1. Fr2YAgCl6 [Fm-3m]: r2SCAN+rVV10 shifted to the HSE06 gap absorption threshold for vertical transitions at α = 10 μm⁻¹ 5.85 eV, 589 nm absorption coefficient due to k-conserving transitions 0.00 per μm, photovoltaic efficiency limit of a 0.5 μm film from direct optical transitions 0.0 %
2. Tl2SrSnCl6 [R3]: r2SCAN+rVV10 formation energy relative to the convex hull 69 meV/atom, cohesion energy 3.47 eV/atom, ρ 4.38 g/cm3, energy of formation including the spin-orbit interaction -1.635 eV/atom
3. TlSbP2S6 [P21], F on S's site, site 2a at 0.09 0.7 0.23: HSE06 hybrid DFT E(+/-) - E_VBM 1.71 eV, E_CBM - E(+/-) 0.92 eV
4. a-Se0.86Ge0.14: r2SCAN+rVV10 (remark: a learned potential made the glass; its conductivities tend to be high) k_min(300 K) in the Cahill-Pohl model 0.23 W/mK, Cahill-Pohl minimum thermal conductivity at high temperature 0.23 W/mK, longitudinal sound velocity 2.03 km s⁻¹, transverse sound velocity 1.07 km s⁻¹
5. antifluorite sodium telluride (110)/titanium dioxide (101) [I4_1/amd] junction: r2SCAN+rVV10 with HSE06 band edges band offset VBM(film) − VBM(substrate) 2.72 eV, band offset CBM(film) − CBM(substrate) 1.85 eV
6. PdAg2Bi [F-43m]: r2SCAN meta-GGA number of electrons in occupied 6p states per Bi atom 3.5, barycentre of the filled part of the Bi 6p band referenced to the Fermi energy -3.72 eV
7. potassium metathiosilicate (K2SiS3) [C2/m]: DFT (PBEsol) effective mass of electrons 0.84 mₑ
8. Ca2RuAuN [P4/mmm]: r2SCAN meta-GGA product of resistivity and electron mean free path along the least favourable axis 38.6 ×10⁻¹⁶ Ω m²
9. V2Pd [P4/nmm]: r2SCAN meta-GGA average DOS within approximately ±0.2 eV of the Fermi level 0.874 states/eV per atom, orientationally averaged unscreened plasma frequency 4.598 eV, ħω_p,ab 5.282 eV, intraband plasma frequency ωp (E ∥ c) 2.758 eV, directionally averaged resistivity–mean free path product 9.139 10⁻¹⁶ Ω m², ρλ figure of merit for basal-plane transport 6.962 10⁻¹⁶ Ω m²
10. (101)-oriented MgAlF5 surface [Immm], outermost layer half a plane of AlF2, subsurface F, from the bulk band edges: r2SCAN meta-GGA surface ionization potential 9.69 eV
11. half-Heusler MnCoSb [F-43m]: r2SCAN meta-GGA magnetisation μ0M 0.73 T, spin polarization at EF 68 %; vs experimental value: saturation moment per atom 1.33 μB (C1b)
12. CaMg3Ga2 [Immm]: r2SCAN meta-GGA interband ε2 at 0.5 eV 34, interband ε2 at 0.75 eV 21, interband ε2 at 1 eV 20, interband ε2 at 1.25 eV 22, interband ε2 at 1.5 eV 32, interband ε2 at 2 eV 33